monoclinic CuNiTe4 (C2/m, monoclinic) | r2SCAN meta-GGA | DOS(EF): 0.44 per eV per atom
Hf3Zr2Sn2 (C2/m) | r2SCAN meta-GGA | DOS(EF): 0.72 per eV per atom
orthorhombic Sc3BiSb2 (Immm, orthorhombic) | r2SCAN+rVV10 | DOS(EF): 0.15 per eV per atom
monoclinic Zr2ZnGa2 (C2/m, monoclinic) | r2SCAN meta-GGA | DOS(EF): 0.65 per eV per atom